Computed values

DFT (r2SCAN) predicts that the (001) surface of BaCa(CO3)2 [P21/m] (ending in O over C) has an outward displacement of the outermost O atoms relative to the slab centre of -0.48 Å.

DFT (r2SCAN) predicts that the (001) surface of Sr2Pd2In [C2/c] (ending in half a plane of In over Sr) has an outward displacement of the outermost In atoms relative to the slab centre of -0.16 Å.

DFT (r2SCAN) gives O7 Si2 Tb2(001) surface [P-1] (top layer O, then O, O and Si) an outward displacement of the outermost O atoms relative to the slab centre of -0.38 Å.

DFT (r2SCAN) predicts that a (101)-oriented surface of PbZr$_{3}$O$_{7}$ (lead zirconium oxide) [P2$_{1}$/m] (top layer O, then PbZr) has an outward displacement of the outermost O atoms relative to the slab centre of -0.02 Å.

DFT (r2SCAN) predicts that Ba1 F6 Ge1(01-12) surface [R-3m] (top layer F, then 2 F) has an outward displacement of the outermost F atoms relative to the slab centre of -0.03 Å.

DFT (r2SCAN) predicts that the (0001) surface of TiFe6Ge6 [P6/mmm] (ending in half a plane of Ge over Ge) has an outward displacement of the outermost Ge atoms relative to the slab centre of 0.10 Å.

DFT (r2SCAN) predicts that La1 P1 S1(001) surface [Pnma] (top layer S, then S and La) has an outward displacement of the outermost S atoms relative to the slab centre of 0.01 Å.

DFT (r2SCAN) gives intermetallic ZrCuGa(0001) surface [P6$_{3}$/mmc] (top layer a half-occupied layer of Zr, then CuGa) an outward displacement of the outermost Zr atoms relative to the slab centre of -0.34 Å.

DFT (r2SCAN) gives intermetallic Ga$_{4}$Al$_{5}$(100) surface [Cmmm] (top layer Ga$_{2}$Al, then 3 Al) an outward displacement of the outermost Al atoms relative to the slab centre of -0.02 Å and an outward displacement of the outermost Ga atoms relative to the slab centre of -0.12 Å.

DFT (r2SCAN) gives the (10-11) surface of Li2CeP2 [P-3m1] (ending in Li over P) an outward displacement of the outermost Li atoms relative to the slab centre of -0.16 Å.

DFT (r2SCAN) predicts that the (001) surface of Cd2P2O7 [P-1] (ending in 2 O over CdO) has an outward displacement of the outermost O atoms relative to the slab centre of -0.07 Å.

DFT (r2SCAN) gives a (100)-oriented surface of Ba$_{4}$Sn$_{3}$O$_{10}$ (barium tin oxide) [I4/mmm] (top layer Ba$_{4}$Sn$_{3}$O$_{10}$, then Ba$_{4}$Sn$_{3}$O$_{10}$) an outward displacement of the outermost Ba atoms relative to the slab centre of -0.13 Å and an outward displacement of the outermost Sn atoms relative to the slab centre of -0.06 Å.

r²SCAN+rVV10 gives rock-salt ScBi(110) surface (top layer ScBi, then ScBi) an outward displacement of the outermost Sc atoms relative to the slab centre of -0.24 Å and an outward displacement of the outermost Bi atoms relative to the slab centre of 0.24 Å.

DFT (r2SCAN) gives CrSi2-type TaGe$_{2}$(0001) surface (top layer TaGe$_{2}$, then TaGe$_{2}$) an outward displacement of the outermost Ta atoms relative to the slab centre of -0.13 Å and an outward displacement of the outermost Ge atoms relative to the slab centre of 0.24 Å.

DFT (r2SCAN) predicts that a (110)-oriented surface of PtAlSi (platinum aluminum silicide) [F-43m] (top layer a half-occupied layer of PtAlSi, then PtAlSi) has an outward displacement of the outermost Pt atoms relative to the slab centre of -0.21 Å, an outward displacement of the outermost Al atoms relative to the slab centre of -0.29 Å and an outward displacement of the outermost Si atoms relative to the slab centre of -0.20 Å.

r²SCAN+rVV10 predicts that a (10-1)-oriented surface of PdTe$_{5}$ (palladium telluride) [P2/m] (top layer a half-occupied layer of Te, then Te and PdTe$_{2}$) has an outward displacement of the outermost Te atoms relative to the slab centre of -0.25 Å.

DFT (r2SCAN) gives the (10-11) surface of ScTe [P63/mmc] (ending in half a plane of Te over Te and Sc) an outward displacement of the outermost Te atoms relative to the slab centre of 0.08 Å.

DFT (r2SCAN) predicts that a (100)-oriented surface of Ba$_{2}$TbNbO$_{6}$ (barium terbium niobium oxide) [I4/m] (top layer O, then O and Ba$_{2}$TbNbO$_{2}$) has an outward displacement of the outermost O atoms relative to the slab centre of -0.37 Å.

DFT (r2SCAN) predicts that the (10-11) surface of Y2(CN2)3 [R-3c] (ending in CN2 over N) has an outward displacement of the outermost C atoms relative to the slab centre of -0.02 Å.

r²SCAN+rVV10 gives the (001) surface of stannite Cu2ZnSiTe4 [I-42m] (ending in half a plane of Cu over 2 Te) an outward displacement of the outermost Cu atoms relative to the slab centre of -1.18 Å.

r²SCAN+rVV10 predicts that the (001) surface of orthorhombic SiP2 [Pnma] (ending in P over 2 P) has an outward displacement of the outermost P atoms relative to the slab centre of -0.02 Å.

DFT (r2SCAN) gives Zr(C$_{2}$O$_{4}$)(OH)$_{2}$(110) surface [C2/c] (top layer O, then CH) an outward displacement of the outermost O atoms relative to the slab centre of 0.01 Å.

r²SCAN+U gives the (111) surface of CaNi3O4 [Pm-3n] (ending in half a plane of Ca over Ni3O4) an outward displacement of the outermost Ca atoms relative to the slab centre of -0.09 Å.

r²SCAN+rVV10 predicts that Ba2 Ge1 P2(010) surface [P2$_{1}$/c] (top layer Ge, then 2 P) has an outward displacement of the outermost Ge atoms relative to the slab centre of 0.12 Å.